Computed values

Calculations on the calcium nickel hydride CaNi$_2$H$_6$ [P6/mmm] with r2SCAN yield a mean Bader basin volume (Ca) of 13.1 Å³, a mean Bader basin volume (Ni) of 12.2 Å³ and a mean Bader basin volume (H) of 5.6 Å³. Calculations on As2Se3 [C2/m] with r2SCAN+rVV10 yield a mean Bader basin volume (As) of 18.6 Å³ and a mean Bader basin volume (Se) of 27.9 Å³.